With PBEsol+U, we obtain for Cu3GeO4 (Pmn21) a high-frequency dielectric constant ε∞ of 8.72, an ionic contribution to the dielectric constant of 5.83, a RI of 2.95, an optical birefringence of 0.733, a below-bandgap Fresnel reflectance of 0.244 and a high-frequency polarizability α∞ of 16.0 Å³ per formula unit.

Calculations on the titanium tin oxide TiSnO4 (I4_1md) with hybrid DFT (HSE06) yield a high-frequency dielectric constant ε∞ of 4.88, a RI of 2.21, an optical birefringence of 0.145, a below-bandgap Fresnel reflectance of 0.142 and a high-frequency polarizability α∞ of 9.10 Å³ per formula unit.

With DFT (r2SCAN), we obtain for the barium zirconium titanium oxide Ba3Zr2TiO9 (P-3m1) a high-frequency dielectric constant ε∞ of 4.90, an ionic contribution to the dielectric constant of 85.3, a RI of 2.21, an optical birefringence of 0.003, a below-bandgap Fresnel reflectance of 0.143 and a high-frequency polarizability α∞ of 28.6 Å³ per formula unit.

Calculations on the magnesium scandium rhodium oxide MgScRhO4 (Imma) with hybrid DFT (HSE06) yield a high-frequency dielectric constant ε∞ of 4.29, a RI of 2.07, an optical birefringence of 0.188, a below-bandgap Fresnel reflectance of 0.122 and a high-frequency polarizability α∞ of 9.95 Å³ per formula unit.

With hybrid DFT (HSE06), we obtain for Ca2LaBiO6 (R-3) a high-frequency dielectric constant ε∞ of 3.87, a RI of 1.97, an optical birefringence of 0.002, a below-bandgap Fresnel reflectance of 0.106 and a high-frequency polarizability α∞ of 18.0 Å³ per formula unit.

With r2SCAN+U and HSE06, we obtain for V2Sb(PO4)3 (C2/c) (remark: has imaginary modes) a high-frequency dielectric constant ε∞ of 3.47, a RI of 1.86, an optical birefringence of 0.114, a below-bandgap Fresnel reflectance of 0.091, a high-frequency polarizability α∞ of 25.0 Å³ per formula unit and a maximum polar LO phonon wavenumber of 1289 1/cm.

Calculations on BaV(PO4)2 (C2/m) with hybrid DFT (HSE06) yield a high-frequency dielectric constant ε∞ of 3.28, a RI of 1.81, an optical birefringence of 0.124, a below-bandgap Fresnel reflectance of 0.083 and a high-frequency polarizability α∞ of 16.8 Å³ per formula unit.

With hybrid DFT (HSE06), we obtain for KHgSbS3 (C2/c) a high-frequency dielectric constant ε∞ of 5.65, a RI of 2.38, an optical birefringence of 0.120, a below-bandgap Fresnel reflectance of 0.166 and a high-frequency polarizability α∞ of 23.0 Å³ per formula unit.

With hybrid DFT (HSE06), we obtain for SrLaFeSnO6 (Pc) a high-frequency dielectric constant ε∞ of 4.45, a RI of 2.11, an optical birefringence of 0.017, a below-bandgap Fresnel reflectance of 0.127 and a high-frequency polarizability α∞ of 16.4 Å³ per formula unit.

With r2SCAN and r2SCAN+rVV10, we obtain for antifluorite Na2Se a high-frequency dielectric constant ε∞ of 3.52, an ionic contribution to the dielectric constant of 2.81, a RI of 1.88, an optical birefringence of 0.000, a below-bandgap Fresnel reflectance of 0.093 and a high-frequency polarizability α∞ of 8.39 Å³ per formula unit.

Calculations on CaTe2O5 (P2_1/c) with HSE06+D3 yield a high-frequency dielectric constant ε∞ of 3.50.

Calculations on CuWO4 (P-1) with r2SCAN and HSE06 yield a high-frequency dielectric constant ε∞ of 3.78, an ionic contribution to the dielectric constant of 4.54, a RI of 1.95, an optical birefringence of 0.169, a below-bandgap Fresnel reflectance of 0.103 and a high-frequency polarizability α∞ of 9.79 Å³ per formula unit.

Calculations on CoW3(PO4)6 (R3) with hybrid DFT (HSE06) yield a high-frequency dielectric constant ε∞ of 3.50, a RI of 1.87, an optical birefringence of 0.015, a below-bandgap Fresnel reflectance of 0.092 and a high-frequency polarizability α∞ of 50.5 Å³ per formula unit.

With r2SCAN and r2SCAN+rVV10, we obtain for the yttrium silver telluride YAg5Te4 (Immm) (remark: has imaginary modes) a high-frequency dielectric constant ε∞ of 11.6, a RI of 3.40, an optical birefringence of 0.510, a below-bandgap Fresnel reflectance of 0.298, a high-frequency polarizability α∞ of 50.8 Å³ per formula unit and a maximum polar LO phonon wavenumber of 163 1/cm.

With RPBE, we obtain for ErFeO3 orthoferrite a high-frequency dielectric constant ε∞ of 10.1.

With hybrid DFT (HSE06), we obtain for chloropyromorphite (Pb5(PO4)3Cl) a high-frequency dielectric constant ε∞ of 3.85.

Calculations on DyBi2O4Cl (P4/mmm) with DFT (r2SCAN) yield a high-frequency dielectric constant ε∞ of 5.09, an ionic contribution to the dielectric constant of 19.1, a RI of 2.26, an optical birefringence of 0.146, a below-bandgap Fresnel reflectance of 0.149 and a high-frequency polarizability α∞ of 18.4 Å³ per formula unit.

Calculations on the niobium nitride NbN (I4_1md) with hybrid DFT (HSE06) yield a high-frequency dielectric constant ε∞ of 20.3, a RI of 4.51, an optical birefringence of 0.128, a below-bandgap Fresnel reflectance of 0.406 and a high-frequency polarizability α∞ of 4.49 Å³ per formula unit.

Calculations on the magnesium zinc titanium oxide MgZnTi2O6 (R3) with DFT (r2SCAN) yield a high-frequency dielectric constant ε∞ of 4.86, an ionic contribution to the dielectric constant of 16.4, a RI of 2.20, an optical birefringence of 0.246, a below-bandgap Fresnel reflectance of 0.141 and a high-frequency polarizability α∞ of 13.8 Å³ per formula unit.

Calculations on the rhodium tantalum oxide RhTaO4 (I4_1md) with hybrid DFT (HSE06) yield a high-frequency dielectric constant ε∞ of 6.05, a RI of 2.46, an optical birefringence of 0.136, a below-bandgap Fresnel reflectance of 0.178 and a high-frequency polarizability α∞ of 10.1 Å³ per formula unit.

Experiment gives BeTe (F-43m) an electronic permittivity of 7 (zinc blende, 298 K, infrared reflection). With DFT (r2SCAN), we obtain for B3 BeTe a high-frequency dielectric constant ε∞ of 6.82.

With r2SCAN+U and HSE06, we obtain for Co2O(PO4) (C2/c) a high-frequency dielectric constant ε∞ of 4.63, an ionic contribution to the dielectric constant of 10.7, a RI of 2.15, an optical birefringence of 0.412, a below-bandgap Fresnel reflectance of 0.133 and a high-frequency polarizability α∞ of 11.3 Å³ per formula unit.

Calculations on the iron fluoride FeF6 (C2/c) with r2SCAN+U+rVV10 and HSE06 (remark: has imaginary modes) yield a high-frequency dielectric constant ε∞ of 2.28, a RI of 1.51, an optical birefringence of 0.185, a below-bandgap Fresnel reflectance of 0.041, a high-frequency polarizability α∞ of 6.79 Å³ per formula unit and a maximum polar LO phonon wavenumber of 1037 1/cm.

As measured, SrLaGa3O7 (melilite, P-421m) has a refractive index of 1.82 (single crystal, at 633 nm, Pr-doped). With DFT (r2SCAN), we obtain for the strontium lanthanum gallium oxide SrLaGa3O7 (Cmm2) a high-frequency dielectric constant ε∞ of 3.42, an ionic contribution to the dielectric constant of 8.64, a RI of 1.85, an optical birefringence of 0.042, a below-bandgap Fresnel reflectance of 0.089 and a high-frequency polarizability α∞ of 18.4 Å³ per formula unit.

Calculations on ZrOTe (P4/nmm) with hybrid DFT (HSE06) yield a high-frequency dielectric constant ε∞ of 9.66, a RI of 3.11, an optical birefringence of 0.694, a below-bandgap Fresnel reflectance of 0.263 and a high-frequency polarizability α∞ of 10.6 Å³ per formula unit.

In experiments on Ca3Si2O7 (P21/c), the refractive index is 1.644 (rankinite, at 589 nm, biaxial crystal) and the size of the birefringence is 0.009 (rankinite, single crystal, at 589 nm). Calculations on Ca3Si2O7 (P21/c) with DFT (r2SCAN) yield a high-frequency dielectric constant ε∞ of 2.80, an ionic contribution to the dielectric constant of 6.24, a RI of 1.67, an optical birefringence of 0.008, a below-bandgap Fresnel reflectance of 0.063 and a high-frequency polarizability α∞ of 14.4 Å³ per formula unit.

With hybrid DFT (HSE06), we obtain for the titanium tin oxide TiSn7O16 (Immm) a high-frequency dielectric constant ε∞ of 4.13, a RI of 2.03, an optical birefringence of 0.123, a below-bandgap Fresnel reflectance of 0.116 and a high-frequency polarizability α∞ of 34.7 Å³ per formula unit.

Calculations on Cs2SiSe4 (C2/m) with r2SCAN and r2SCAN+rVV10 yield a high-frequency dielectric constant ε∞ of 4.07, an ionic contribution to the dielectric constant of 2.40, a RI of 2.02, an optical birefringence of 0.236, a below-bandgap Fresnel reflectance of 0.114 and a high-frequency polarizability α∞ of 29.5 Å³ per formula unit.

With hybrid DFT (HSE06), we obtain for the yttrium copper oxide YCu2O4 (I4_1/a) a high-frequency dielectric constant ε∞ of 5.83, a RI of 2.41, an optical birefringence of 0.345, a below-bandgap Fresnel reflectance of 0.172 and a high-frequency polarizability α∞ of 11.2 Å³ per formula unit.

Calculations on Ag2CdSiTeS3 (Cm) with hybrid DFT (HSE06) yield a high-frequency dielectric constant ε∞ of 6.17, a RI of 2.48, an optical birefringence of 0.104, a below-bandgap Fresnel reflectance of 0.182 and a high-frequency polarizability α∞ of 29.3 Å³ per formula unit.

With hybrid DFT (HSE06), we obtain for NaFe(SeO4)2 (C2/m) a high-frequency dielectric constant ε∞ of 3.09, a RI of 1.76, an optical birefringence of 0.123, a below-bandgap Fresnel reflectance of 0.075 and a high-frequency polarizability α∞ of 15.7 Å³ per formula unit.

In experiments on MnTe (P63/mmc), the refractive index is 3.26 (at 589 nm). In experiments on MnTe (hexagonal, P63/mmc), the electronic permittivity is 11.5 (single crystal, 300 K, unpolarised light, Kramers-Kronig of IR reflectance). With hybrid DFT (HSE06), we obtain for rock-salt MnTe (Fm-3m) a high-frequency dielectric constant ε∞ of 10.4, a RI of 3.22, an optical birefringence of 0.000, a below-bandgap Fresnel reflectance of 0.277 and a high-frequency polarizability α∞ of 8.79 Å³ per formula unit.